Simulation summary

crystal; symmetry; case; method; plasma frequency of the conduction electrons [eV]
Y3GeS2; P3112; -; r2SCAN, from the optical spectrum; 3.80
Mg4Pt2GaGe; P-6m2; -; r2SCAN, from the optical spectrum; 4.75
CaTaN2; Fd-3m; -; r2SCAN, from the optical spectrum; 4.28
NH4Ga4F12; I-43m; -; r2SCAN, from the optical spectrum; 3.00
AlTi4N3; P63/mmc; wavelength: 633, thickness: 10; r2SCAN, from the optical spectrum; 1.68
ThTe; Fm-3m; -; r2SCAN+rVV10, from the optical spectrum; 5.30